First-principles data

compound & symmetry & system & functional & remark & result \\
\hline
VSb3N5 & Cm & - & MACE-MPA-0 (machine-learned potential) & without LO-TO splitting & highest-frequency Γ mode without LO–TO splitting 889 cm⁻¹ \\
P6/mmm YGa2(11-20) on C2/m Gd3BiO3(20-1) & - & - & r2SCAN+rVV10 & this method failed a lab check: work of separation & work of separation W$_{sep}$ 1.70 J/m^2 \\
Cd$_{2}$Pb$_{3}$S$_{3}$Te$_{2}$ & #160 & - & BEEF-vdW & - & CBM effective mass 0.21 m0 \\
YPtSb & F-43m & (110) surface, ending in YPtSb over YPtSb & r2SCAN & - & electron work function 3.61 eV \\